| crystal | space group | functional | remark | result |
|---|---|---|---|---|
| Ho4C2As | Cmcm | DFT-r2SCAN | 4f moments left out; the magnetic order is undecided | magnetic moment per formula unit 0.97 μB |
| Co3Al3Si | R-3m | DFT-r2SCAN | - | total magnetic moment 1.40 μB per formula unit |